cubic NaCu3ZrS4 (P-43m)
functional: r²SCAN
E_form: -0.90 eV/atom

trigonal Tl3Al2F9 (P-3m1)
functional: r²SCAN
mass per unit volume: 6.64 g/cm^3
formation energy with respect to competing phases: 83 meV/atom
cohesive energy of the solid: 4.51 eV/atom